DFT results

We ran r2SCAN+rVV10 with HSE06 band edges on Al on Mg's site in MgBeSn2As4 in I-4 and found that its transition level above valence band (+1/0) is 1.26 eV and its transition level below conduction band (+1/0) is 0.01 eV.
When trigonal HfCrSi2C4 in P3m1, no. 156 is calculated with vdW-DF-cx, the energy of formation is 0.1 eV per atom.
When a random alloy of Pt3Ge0.75Ga0.25 in I4/mcm is calculated with DFT-r2SCAN (remark: The cell didn't keep the structure that is given, since the atoms of one kind of site moved 0.19 Å together, so its values are those of a distorted form), the mixing energy is -9.6 meV/atom, the interaction parameter is -0.205 eV per shared site, the density is 17.88 g/cm³ and the volume above Vegard's law is 0.4 %.
When orthorhombic Ca2Pt5Au5 in Pmmm, no. 47 is calculated with DFT-r2SCAN, the energy of formation is -0.5 eV per atom.
We ran SevenNet-l3i5 (machine-learned potential) on tetragonal Lu2CuO4 in I4/mmm, no. 139 and found that its volume is 12 Å³ per atom.
We ran BLYP on orthorhombic Sr4SbCl5 in Immm, no. 71 and found that its lowest optical phonon at the zone centre (negative if imaginary) is 36.47 cm⁻¹.
When monoclinic La3Rh4Zn7 in C2/m, no. 12 is calculated with DFT-r2SCAN, the mean Bader charge (La) is 1.44 e, the mean Bader charge (Rh) is -1.07 e and the mean Bader charge (Zn) is 0.00 e.
When orthorhombic Co5Rh6Al5 in Pmma, no. 51 (double counting: fixed, kelvin: 600) is calculated with PBEsol+DMFT at 600 K with a fixed double counting, paramagnetic, the paramagnet's gap by DMFT is 0.0 eV, the mass enhancement by DMFT is 2.20, the electronic heat capacity coefficient γ by DMFT, per formula unit is 111.1 mJ/(mol K²), the paramagnet's largest lasting local moment along one axis by DMFT is 1.10 μB and the largest instantaneous local moment along one axis by DMFT is 1.74 μB.
We ran r2SCAN+rVV10 with HSE06 band edges on cubic SrTiO3(100) on top of cubic RbF(100), lattice match 2 and found that its valence offset (film less substrate) is 2.35 eV and its conduction offset (film less substrate) is -2.06 eV.
When CdGaBr5 in C2/c is calculated with r2SCAN+rVV10, the energy of formation is -0.9 eV per atom.
When triclinic C14H18CuMo4N10O13 in P-1, no. 2 is calculated with r2SCAN+rVV10, the net moment is 0.0 μB per atom.
We ran DFT-PBEsol on tetragonal Mg2ZnO3 in I4/mmm, no. 139 ((100)-plane biaxial strain: -0.5%) and found that its volume is 9 Å³ per atom.
We ran DFT-r2SCAN on Ti3Cu4 in I4/mmm and found that its colour CIELAB (L*) is 80, its colour CIELAB (a*) is -3, its colour CIELAB (b*) is 8 and its colour CIELAB (C*) is 9.
We ran r2SCAN+rVV10 on hexagonal BaMo3Te3 in P63/m, no. 176 and found that its density is 7.39 g/cm³, its energy above competing phases is 52 meV/atom and its cohesive energy is 4.69 eV/atom.
We ran r2SCAN+rVV10 with HSE06 band edges on tetragonal MgF2(100) on top of cubic Ca3SnO(110) and found that its valence offset (film less substrate) is -8.77 eV and its conduction offset (film less substrate) is 0.62 eV.
We ran Boltzmann equation in r2SCAN+U on orthorhombic HoFeO3 (remark: without scattering by spins) and found that its ratio of the best direction's lattice thermal conductivity to the worst's at 600 K by the Boltzmann equation in r2SCAN+U is 1.10, its lattice thermal conductivity in its worst direction at 600 K by the Boltzmann equation in r2SCAN+U is 2.66 W/(m K) and its mean lattice thermal conductivity in r2SCAN+U at 600 K is 2.80 W/(m K).